First-principles data

[r2SCAN+rVV10, harmonic] Rb₄Hf₂(O₂)F₁₀ in C2/m, monoclinic, element: O: ratio of the lowest phonon gap's upper edge to its lower (1 if there is no gap) by r2SCAN = 1.06, zero-point energy by r2SCAN = 46.1 meV per atom, vibrational entropy at 298 K by r2SCAN = 518 J/(mol K), mean frequency of O's vibrations by r2SCAN = 409 cm⁻¹, mean force constant of O by r2SCAN = 222 N/m, root-mean-square displacement of O along one axis at 0 K by r2SCAN = 0.0693 Å
[r²SCAN] Zn₅Al in C2/m, monoclinic: energy above hull = 34 meV/atom, cohesive energy = 1.79 eV/atom, states at Fermi level = 0.28 per eV per atom, unenhanced Sommerfeld coefficient = 4.02 mJ/(mol K²), density = 6.67 g/cm³
[r²SCAN] cubic pyrochlore Ca₂Ta₂O₇: isochoric heat capacity (50 K) = 36 J/(mol K), isochoric heat capacity (100 K) = 96 J/(mol K), isochoric heat capacity (200 K) = 175 J/(mol K), isochoric heat capacity (298 K) = 214 J/(mol K), isochoric heat capacity (600 K) = 255 J/(mol K), isochoric heat capacity (1000 K) = 267 J/(mol K)
[r2SCAN+rVV10] non-crystalline As₁₁Sb₄₂Se₄₇ (at.%) (remark: a learned potential made the glass): vibrational entropy at 300 K = 5.39 k_B per atom, zero-point energy = 22.0 meV/atom
[r²SCAN] Ti₅Ir₃ in P4/mmm, tetragonal: energy above hull = 18 meV/atom, cohesive energy = 6.41 eV/atom, states at Fermi level = 0.56 per eV per atom, unenhanced Sommerfeld coefficient = 10.48 mJ/(mol K²), density = 11.18 g/cm³, formation energy with spin-orbit coupling = -0.803 eV/atom
[PBEsol+DMFT] CaRuNiGa₂ in I4̄m2, tetragonal: electronic heat capacity coefficient γ = 3.130 mJ/(mol K²)
[r2SCAN+rVV10] amorphous Si65Mg35 oxide (remark: a learned potential made the glass): vibrational entropy at 300 K = 1.77 k_B per atom, zero-point energy = 95.8 meV/atom
[PBEsol+DMFT] NbVC in P2₁/m, monoclinic: electronic heat capacity coefficient γ = 4.227 mJ/(mol K²)